[GGA-PBE] orthorhombic Ag6AlSn (Pmm2): unit cell volume (Z = 1) = 146.4 Å³